We ran BEEF-vdW on Hf7ZrAl4 (Cm) and found that its volume of the conventional unit cell is 492.7 Å³ and its number of formula units Z is 2.
We ran r2SCAN on tetragonal K3IF8 (I4/mmm, tetragonal) and found that its unit-cell volume (24 atoms) is 398.4 Å³.